First-principles data

| crystal | symmetry | theory | lowest optical phonon at the zone centre (negative if imaginary) [cm⁻¹] |
|---|---|---|---|
| Sc2ZnIn | P4/mmm | LDA | 119.4 |